Simulation summary

[r2SCAN meta-GGA] GaLa2Ni16 (R3m, #160): volume of the unit cell (hexagonal axes, Z = 3) = 734.2 Å³, volume per atom = 12.88 Å³
[HSE06 hybrid DFT] ScTa2 (Fd-3m, #227): volume of the unit cell = 495.4 Å³, number of formula units Z = 8
[r2SCAN+rVV10] ordered KGa0.5Al0.5Te2 (I-42m, #121): volume of the unit cell = 508.3 Å³, number of atoms in the cell = 16
[DFT-LDA] AsCdSbSi (I212121, #24): volume of the unit cell (16 atoms) = 419.9 Å³
[r2SCAN+rVV10] strontium peroxide (P3121, #152): volume of the unit cell = 135.6 Å³, number of formula units Z = 3
[PET-OMat-S (machine-learned potential)] Ti5In4 (I4/mmm): volume of the unit cell (Z = 2) = 348.7 Å³
[HSE06 hybrid DFT] RbZr2N3 (P-3m1): volume of the unit cell (6 atoms) = 88.20 Å³
[HSE06 hybrid DFT] ordered Zn0.5Hg0.5S (I-42d, #122): volume of the unit cell = 363.3 Å³, number of atoms in the cell = 16, volume per atom = 22.71 Å³
[SevenNet-l3i5 (machine-learned potential)] NbPtGe (Pnma): volume of the unit cell = 196.3 Å³, number of atoms in the cell = 12
[r2SCAN meta-GGA] HgKSb (P63/mmc, #194): volume of the unit cell = 207.7 Å³, number of formula units Z = 2, volume per atom = 34.61 Å³
[DFT-LDA] Ba2O6ScZr (Fm-3m, #225): volume of the unit cell = 565.5 Å³, number of atoms in the cell = 40, volume per atom = 14.14 Å³
[r2SCAN+rVV10] InOs2Ta (Fm-3m, #225): volume of the unit cell = 256.5 Å³, number of formula units Z = 4, volume per atom = 16.03 Å³
[r2SCAN meta-GGA] Ca2SeSrTe2 (C2/m, #12): volume of the unit cell = 767.0 Å³, number of formula units Z = 4, volume per atom = 31.96 Å³
[r2SCAN+rVV10] GeIn2Na2Se6 (Cc, #9): volume of the unit cell (Z = 4) = 1250 Å³
[r2SCAN meta-GGA] BaGa2Si2 (Cmcm, #63): volume of the unit cell = 458.7 Å³, number of atoms in the cell = 20
[r2SCAN+rVV10] Ca2Bi10O17 (P1): volume of the unit cell (29 atoms) = 483.7 Å³